With r2SCAN, we obtain for YScTe3Se (P-1) a volume of the unit cell (12 atoms) of 355.8 Å³.
With LDA, we obtain for sodium indium chloride (NaInCl4) (I-4) a unit cell volume of 333.8 Å³ and a number of atoms in the cell of 12.
With PBE, we obtain for BaHf(BO3)2 (P2_1/m) a volume of the conventional unit cell (Z = 2) of 249.8 Å³.
With SevenNet-0 (machine-learned potential), we obtain for Hf4Ni4Pb3Si (P-43m) a volume of the conventional unit cell of 227.6 Å³, a number of atoms in the cell of 12 and a volume per atom of 18.97 Å³.
Calculations on CuHg2GaS4 (Ama2) with PBEsol yield a cell volume (32 atoms) of 689.2 Å³ and a volume per atom of 21.54 Å³.
Calculations on Ti3Al5 intermetallic (Cmmm) with r2SCAN yield a unit cell volume (16 atoms) of 254.1 Å³ and a volume per atom of 15.88 Å³.
Calculations on calcium tin oxide (Ca2Sn3O8) (C2/m) with revTPSS yield a cell volume V (26 atoms) of 366.3 Å³.
Calculations on CaLa2Mg9 (R-3m) with r2SCAN yield a conventional cell volume (hexagonal axes, 36 atoms) of 991.8 Å³.
Calculations on tungsten iron silicide (WFeSi) (Ama2) with r2SCAN yield a cell volume V (24 atoms) of 293.8 Å³.
With PBEsol, we obtain for zirconium cobalt germanide (ZrCo6Ge6) (P6/mmm) a conventional cell volume of 165.9 Å³, a number of atoms in the cell of 13 and a volume per atom of 12.76 Å³.
Calculations on barium titanium selenide (BaTiSe3) (Cmc2_1) with r2SCAN yield a cell volume (20 atoms) of 528.0 Å³.
Calculations on Na4ZnAs2 (R-3m) with PET-MAD-S 1.6 (machine-learned potential) yield a unit cell volume (hexagonal axes) of 554.2 Å³ and a number of formula units Z of 3.
With r2SCAN, we obtain for Pb2PoO3(TeO3) (P2_1) a cell volume V (20 atoms) of 351.0 Å³.
With HSE06, we obtain for Mo2IrRh intermetallic (Cmmm) a cell volume V of 115.0 Å³ and a number of atoms in the cell of 8.
Calculations on MnAl2Sn intermetallic (P1) with r2SCAN yield a cell volume of 1576 Å³ and a number of formula units Z of 20.
Calculations on SrAu4 (Cmmm) with r²SCAN+rVV10 yield a conventional cell volume (Z = 2) of 228.4 Å³.
With r2SCAN, we obtain for MgLi2SiSe4 (I-42m) a volume of the conventional unit cell of 373.5 Å³ and a number of formula units Z of 2.
With PET-OMat-S (machine-learned potential), we obtain for tantalum titanium silicide (TaTiSi2) (Pmmm) a cell volume (Z = 1) of 61.20 Å³.
Calculations on AmSbO4 (P2_1/c) with r2SCAN yield a volume of the unit cell (24 atoms) of 316.8 Å³.
Calculations on Nd4Cu3Sb4As4 (P-42m) with r2SCAN yield a unit cell volume of 348.2 Å³, a number of atoms in the cell of 15 and a volume per atom of 23.21 Å³.
Calculations on lithium lead bismuth selenide (LiPb2BiSe4) (P2/m) with r²SCAN+rVV10 yield a unit cell volume of 211.5 Å³, a number of formula units Z of 1 and a volume per atom of 26.44 Å³.
With PBEsol+D3, we obtain for RbLiSO4 (P6_3) a volume of the conventional unit cell of 207.0 Å³, a number of formula units Z of 2 and a volume per atom of 14.79 Å³.
With PET-OMat-S (machine-learned potential), we obtain for scandium silver zirconium selenide (ScAgZrSe4) (Imma) a cell volume of 719.0 Å³, a number of formula units Z of 4 and a volume per atom of 25.68 Å³.
Calculations on B2 RhAl with PBE yield a unit cell volume of 27.17 Å³ and a number of formula units Z of 1.